Simulation summary

C₃N (No. 65) by optPBE-vdW -> unit cell volume 205.4 Å³, number of atoms in the cell 16, volume per atom 12.84 Å³